Calculated properties

Task: estimate the PBEsol+DMFT result for Y<sub>2</sub>NiZnSi<sub>2</sub> (Pmm2).
Answer: electronic specific heat coefficient 8.646 mJ/(mol K²)

Task: estimate the PBEsol+DMFT result for Pt2Pd2Co5 (C2/m).
Answer: electronic specific heat coefficient 206.64 mJ/(mol K²)

Task: estimate the PBEsol+DMFT result for TiAg (Pmma).
Answer: electronic specific heat coefficient 12.804 mJ/(mol K²)

Task: estimate the PBEsol+DMFT result for VSn<sub>2</sub> (P6<sub>4</sub>22).
Answer: electronic specific heat coefficient 16.257 mJ/(mol K²)

Task: estimate the PBEsol+DMFT result for CoRh2Pd2 (I4/mmm) (on the lattice of CoPt2Pd2).
Answer: electronic specific heat coefficient 58.65 mJ/(mol K²)

Task: estimate the PBEsol+DMFT result for W2Ru2CoPdSi6 (Fmm2).
Answer: electronic specific heat coefficient 12.76 mJ/(mol K²)

Q: What does PBEsol+DMFT give for W<sub>5</sub>Co (Cmmm) (ε_[100] = -0.75%, uniaxial)?
A: The electronic specific heat coefficient is 39.594 mJ/(mol K²).

Q: What does PBEsol+DMFT give for BaCo<sub>6</sub>As<sub>2</sub> (P4/mmm) ((001) in-plane biaxial strain of +2.4%)?
A: The electronic specific heat coefficient is 159.12 mJ/(mol K²).